Formula & Space group & Theory & Remark & Result \\
\hline
trigonal Zn$_2$SSe & P3m1 & SevenNet-0 (machine-learned potential) & - & unit cell volume 263.0 Å³; number of formula units Z 3 \\
orthorhombic Cu$_3$NiPt & Imm2 & r2SCAN+rVV10 & - & conventional cell volume 119.7 Å³; number of atoms in the cell 10 \\
Ba3SrGe2O8 & Amm2 & rigid-ion Morse (force field) & - & unit-cell volume 400.1 Å³; number of formula units Z 2 \\
tetragonal InCuLaBa$_2$O$_7$ & I4mm & r²SCAN & - & unit cell volume 347.3 Å³; number of formula units Z 2; volume per atom 14.47 Å³ \\
TiNbGe2Si2 & F222 & GGA-PBEsol & - & unit cell volume 357.4 Å³; number of formula units Z 4 \\
cubic TlPdZrLi & P-43m & GGA-PBEsol & - & unit cell volume (Z = 4) 279.4 Å³ \\
D03 AlFe$_3$ & - & MEAM (force field) & - & unit cell volume (Z = 4) 190.9 Å³; volume per atom 11.93 Å³ \\
orthorhombic MnNd$_2$Ge$_2$P & Pnnm & GGA-PBE & - & cell volume V 508.1 Å³; number of atoms in the cell 24 \\
Heusler SnNiCu$_2$ & - & vdW-DF3-opt2 & - & unit-cell volume 219.4 Å³; number of atoms in the cell 16; volume per atom 13.71 Å³ \\
Ag3PS4 & Pmn21 & OFR2 & - & volume of the conventional unit cell 331.2 Å³; number of formula units Z 2; volume per atom 20.70 Å³ \\
monoclinic V$_6$Ti$_2$Zr & C2/m & PET-OMat-S (machine-learned potential) & - & unit cell volume 275.8 Å³; number of formula units Z 2 \\
monoclinic Hf$_6$CN$_2$ & C2/m & r²SCAN & - & cell volume V (Z = 2) 284.9 Å³ \\
CsRbMg2Cl6 & P-6m2 & GGA-PBE & - & unit cell volume 290.9 Å³; number of formula units Z 1 \\
hexagonal Al$_2$Mn & P6/mmm & HISS & not the ground state & volume of the unit cell 50.39 Å³; number of atoms in the cell 3 \\
orthorhombic Al$_{10}$Cu$_2$Rh$_3$Pt & Amm2 & GGA-PBEsol & - & volume of the unit cell 447.7 Å³; number of atoms in the cell 32 \\
monoclinic ZrW$_3$O$_8$ & P2/m & r²SCAN & - & cell volume 138.2 Å³; number of formula units Z 1; volume per atom 11.51 Å³ \\
BiTe & P-3m1 & r2SCAN+rVV10 & - & conventional cell volume 419.2 Å³; number of atoms in the cell 12 \\
ThCr2Si2-type Pd$_2$BaAs$_2$ & - & HSE06+D3 & - & unit cell volume 196.9 Å³; number of atoms in the cell 10; volume per atom 19.69 Å³ \\
rhombohedral Zr$_4$C$_3$P & R-3m & r²SCAN & - & unit cell volume (hexagonal axes) 344.8 Å³; number of atoms in the cell 24; volume per atom 14.37 Å³ \\
tetragonal CsClF & I4/mmm & SevenNet-0 (machine-learned potential) & - & cell volume V 361.2 Å³; number of formula units Z 4 \\
hexagonal AlHfTi$_6$ & P-6m2 & GGA-PBEsol & - & unit cell volume (8 atoms) 137.4 Å³ \\
orthorhombic CuIrMo$_2$ & Pmm2 & r²SCAN & - & volume of the conventional unit cell 56.86 Å³; number of atoms in the cell 4 \\
orthorhombic ZnCoGe & Amm2 & r²SCAN & - & cell volume V (Z = 4) 173.1 Å³ \\
MgHg2S3 & Cmc21 & BLYP & - & volume of the unit cell (24 atoms) 650.7 Å³ \\